Computed values

r²SCAN run on TiZrYN glass (atomic ratio Ti:Zr:Y:N = 55:14:12:19) (remark: a learned potential made the glass; some cells are partly ordered; this method failed its lab check) finished: total thermal conductivity k (100 K) = 1.43 W m⁻¹ K⁻¹, total thermal conductivity k (150 K) = 2.03 W m⁻¹ K⁻¹, total thermal conductivity k (200 K) = 2.58 W m⁻¹ K⁻¹, total thermal conductivity k (250 K) = 3.12 W m⁻¹ K⁻¹, total thermal conductivity k (400 K) = 4.76 W m⁻¹ K⁻¹, total thermal conductivity k (500 K) = 5.88 W m⁻¹ K⁻¹